| formula | space group | case | theory | remark | result | measured |
|---|---|---|---|---|---|---|
| CS14 | R-3m | - | r²SCAN+D3(BJ) | - | lowest optical phonon at the zone centre (negative if imaginary) 33.48 cm⁻¹ | - |
| film of Ag(111) on GeO₂(101) (rutile structure) | - | - | r²SCAN+rVV10 | - | spacing 2.18 Å | - |
| Ti₅Si₀.₇₅Ga₂.₂₅ | No. 193 | random solid solution | r²SCAN | - | volume 16.2 Å³/atom | - |
| HfO₈V₃ | No. 12 | - | r²SCAN | - | density of states within about 0.4 eV of the Fermi level 0.385 states/eV per atom; spin polarisation near the Fermi level 99.85 %; largest spin moment on one atom 1.128 μB | - |
| RbBe2MoF8 | R-3 | - | r²SCAN+U | - | electron effective mass 45.00 m_e | - |
| trigonal Se | No. 152 | - | r²SCAN+rVV10 | - | bulk over shear modulus 1.77; longitudinal sound speed 2.72 km/s; transverse sound speed 1.54 km/s; mean sound speed 1.71 km/s; Debye temperature 170 K; minimum lattice thermal conductivity 0.36 W/(m K) | longitudinal speed of sound = 3350 m/s, or 3.35 km/s (293 K), Debye temperature = 150 K (hexagonal, low-temperature value); Se (amorphous): transverse speed of sound = 0.96 km/s (290 K) |
| Co₃Pt₇ | No. 12 | - | r²SCAN | - | elastic constant (C46) -4.5 GPa | - |
| Y6Si2C | P21/c | - | r²SCAN | - | field gradient Vzz (Si) -1.99 ×10²¹ V/m²; field gradient's asymmetry (Si) 0.52; field gradient Vzz (C) -0.58 ×10²¹ V/m²; field gradient's asymmetry (C) 0.75 | - |
| BaNb7O9 | P4/mmm | - | r²SCAN | - | formation energy -2.52 eV/atom | - |
| Al₉La₃Zn₂ | No. 71 | - | r²SCAN | - | elastic constant (C11) 147 GPa; elastic constant (C12) 49.0 GPa; elastic constant (C13) 35.2 GPa; elastic constant (C22) 121 GPa; elastic constant (C23) 51.4 GPa; elastic constant (C33) 128 GPa | - |
| PSY₂ | No. 166 | - | r²SCAN | - | magnetic moment 0.00 μB/atom | - |
| Cl₆K₂MnPb | No. 12 | - | r²SCAN+U+rVV10 | - | computed band gap 3.87 eV | - |
| Ir₃MgNb₂ | No. 123 | (110) slab, 8.2 Å film | r²SCAN+SOC | doubtful: it includes the strain energy of another functional's geometry | surface energy 2.38 J/m2 | - |
| BrCsGeI₂ | No. 47 | - | r²SCAN | - | volume 39.4 Å³/atom | - |
| As₂In₄NP | No. 156 | - | GGA-PBEsol | - | lowest optical phonon at the zone centre (negative if imaginary) 31.92 cm⁻¹ | - |
| GaN₂Zr₃ | No. 194 | (101̄1) slab | r²SCAN | - | surface energy 1.79 J/m2 | - |
| C₆H₈Cu₂Mo₃N₆O₁₀ | No. 2 | - | r²SCAN+rVV10 | - | mean Bader charge (Cu) 0.81 e; mean Bader charge (Mo) 2.74 e; mean Bader charge (C) 0.83 e; mean Bader charge (O) -1.01 e; mean Bader charge (N) -1.00 e; mean Bader charge (H) 0.16 e | - |
| BiLa₂O₂PPd₂ | No. 99 | - | HSE | - | formation energy -1.95 eV/atom | - |
| Fm3̄m RbCl(100) covered by P4₂/mnm SnO₂(110) | - | - | r²SCAN+rVV10 | - | work of separation 0.56 J/m²; shortest distance across 2.55 Å; interface dipole 2.39 eV | - |
| Cl₆MgMn₂ | No. 12 | freestanding sheet, 2 layers | HISS | not the ground state | computed band gap 5.76 eV | - |
| BaO₆V₂ | No. 21 | conduction electrons | HSE06+SOC | - | Seebeck coefficient at 900 K (doping 1e+18 per cm³) -780 μV/K; Seebeck coefficient at 900 K (doping 1e+19 per cm³) -582 μV/K; Seebeck coefficient at 900 K (doping 1e+20 per cm³) -383 μV/K; Seebeck coefficient at 900 K (doping 1e+21 per cm³) -182 μV/K | - |
| Ge₃O₈Sr₂ | No. 12 | vanadium-for-Ge substitution, site 4h at 0 0.26 0.5 | r²SCAN with HSE06 band edges | - | zero phonon line (electron capture at charge +1) 2.51 eV; relaxation energy (electron capture at charge +1) 0.97 eV; mean phonon energy (electron capture at charge +1) 73 meV; lower bound on the Huang Rhys factor (electron capture at charge +1) 13.4; classical barrier to nonradiative capture (electron capture at charge +1) 0.61 eV; emission peak if radiative (electron capture at charge +1) 1.54 eV | - |
| CdCu₂Zr | No. 225 | - | r²SCAN | - | shear modulus 57.9 GPa; Young's modulus 151 GPa; Poisson ratio 0.30; density 8.58 g/cm³; hydrostatic bulk modulus 127 GPa; universal anisotropy index 0.93 | - |
| AuBr₄Cu₂ | No. 111 | - | HSE | - | sizes of the largest moments within atomic spheres (Cu) 0.26 μB | - |